Simulation summary

With DFT (LDA), we obtain for YNbO4 (P-4m2) a cell volume of 65.83 Å³ and a number of atoms in the cell of 6. Calculations on C18H12N2O2 (C2) with r²SCAN+D3(BJ) yield a cell volume (Z = 2) of 671.8 Å³. Calculations on Ba1 Br3 Li1 (Pnma, #62) with HSEsol yield a cell volume of 564.2 Å³ and a number of formula units Z of 4. With SCAN, we obtain for L12 Ni3Mn (Pm-3m, #221) a cell volume (4 atoms) of 44.02 Å³. Calculations on L21 LaAu2In with DFT (r2SCAN) yield a cell volume of 373.4 Å³ and a number of formula units Z of 4. Calculations on S4 Se2 Sn2 V1 (C2/m, #12) with r²SCAN+D3(BJ) yield a cell volume of 407.7 Å³, a number of formula units Z of 2 and a volume per atom of 22.65 Å³. Calculations on Zn4S2SeTe (Pm) with PET-MAD-S 1.6 (machine-learned potential) yield a cell volume of 180.3 Å³ and a number of formula units Z of 1. With SOGGA, we obtain for Ba1 Hg2 Sb2 Sr1 (P-3m1, #164) a cell volume of 179.5 Å³, a number of formula units Z of 1 and a volume per atom of 29.92 Å³. Calculations on Ge1 Sc1 V1 (I4/mmm, #139) with DFT (r2SCAN) yield a cell volume (12 atoms) of 204.2 Å³. With DFT (r2SCAN), we obtain for SrAu6In2Al2 (C2/m) a cell volume (22 atoms) of 449.2 Å³. With PET-MAD-S 1.6 (machine-learned potential), we obtain for Hf2Ni2Al (P4/mbm) a cell volume (10 atoms) of 157.9 Å³. Calculations on CdB2 (P6/mmm) with DFT-PBEsol yield a cell volume of 32.37 Å³, a number of formula units Z of 1 and a volume per atom of 10.79 Å³. Calculations on SrGeCO (P3m1) with r²SCAN+rVV10 yield a cell volume (4 atoms) of 75.42 Å³ and a volume per atom of 18.86 Å³. Calculations on Cs3KPdPtC4 (Cm) with DFT (r2SCAN) yield a cell volume (Z = 2) of 561.6 Å³. With DFT (r2SCAN), we obtain for N4 O8 Rb3 Ti8 (P-3m1, #164) a cell volume (Z = 1) of 286.3 Å³. With PET-OMat-S (machine-learned potential), we obtain for Ni1 Ta5 (C2/m, #12) a cell volume (Z = 2) of 205.4 Å³.